Simulation summary

When Zn2Fe3O8 (R-3m) is calculated with r²SCAN+U, the largest atomic moment is 3.41 μB, the magnetisation is 0.99 T and the lead of parallel spins over the best other order is 5 meV per magnetic atom.
When SrHgTl2 (P4/mmm) is calculated with r²SCAN, for the best-conducting or the mean polarisation, the energy of the lowest plasmon for the best-conducting or the mean polarisation is 9.75 eV.
When BaGaGeH (P3m1) is calculated with PET-OMAD-S (machine-learned potential) (remark: without LO-TO splitting), the top optical phonon is 1135 cm⁻¹.
When Mn3Rh4Sb (R-3m) is calculated with r²SCAN+rVV10, the largest atomic moment is 3.99 μB, the magnetisation is 1.40 T, the size of the spin polarisation at Fermi level is 89 % and the lead of parallel spins over the best other order is 41 meV per magnetic atom.